First-principles data

formula	symmetry	system	method	Seebeck coefficient at 600 K and a carrier concentration of 1e+18 cm⁻³ [μV/K]	Seebeck coefficient at 600 K and a carrier concentration of 1e+19 cm⁻³ [μV/K]	Seebeck coefficient at 600 K and a carrier concentration of 1e+20 cm⁻³ [μV/K]	Seebeck coefficient at 600 K and a carrier concentration of 1e+21 cm⁻³ [μV/K]
lithium boronitride	P21/c, No. 14	positive charge carriers (holes)	HSE06+SOC	723	525	328	144